First-principles data

## orthorhombic TiNiAl$_{2}$ in No. 26
PET-OMat-S (machine-learned potential) results
volume of the conventional unit cell (Z = 2): 115.3 Å³

## orthorhombic HfZrIr in No. 62
r²SCAN results
unit cell volume (12 atoms): 242.4 Å³

## cubic Ti$_{6}$AlSb in No. 200
PBEsol results
unit cell volume (8 atoms): 133.4 Å³

## MgYCuZn in F-43m
vdW-DF3-opt1 results
cell volume V: 291.6 Å³
number of formula units Z: 4

## monoclinic SiSn in No. 8
r²SCAN results
cell volume: 649.4 Å³
number of formula units Z: 12

## Pb2BiVO6 in P21/c
r2SCAN+rVV10 results
conventional cell volume: 1281 Å³
number of atoms in the cell: 80
volume per atom: 16.01 Å³

## orthorhombic SnO (stannous oxide) in No. 62
rev-vdW-DF2 results
cell volume V (Z = 4): 153.5 Å³

## orthorhombic ZrTi$_{2}$SiO$_{8}$ in No. 65
r²SCAN results
unit cell volume: 246.8 Å³
number of formula units Z: 2

## monoclinic NiIrCl$_{5}$ in No. 12
r2SCAN+U+rVV10 results
cell volume V: 1781 Å³
number of atoms in the cell: 84
volume per atom: 21.20 Å³

## wolframite-type ScTaO4 in P2/c
MACE-MPA-0 (machine-learned potential) results
cell volume V (Z = 2): 143.7 Å³

## MgPd2 in Pnma
r2SCAN+SOC results
cell volume V (Z = 4): 183.5 Å³

## tetragonal Sc$_{2}$Mg$_{2}$Fe in No. 139
r²SCAN results
unit cell volume (10 atoms): 206.3 Å³
volume per atom: 20.63 Å³

## CaMnSe2 in I41/amd
LDA results
volume of the unit cell (Z = 8): 683.2 Å³

## C15 ZrV2 in Fd-3m
PBE+D3 results
cell volume: 379.9 Å³
number of formula units Z: 8
volume per atom: 15.83 Å³

## anti-PbCl2-type dirubidium telluride
PET-OMAD-S+D3(BJ) (machine-learned potential) results
cell volume V (12 atoms): 491.0 Å³

## δ-titanium dihydride in No. 225
PBEsol results
cell volume (12 atoms): 83.81 Å³
volume per atom: 6.984 Å³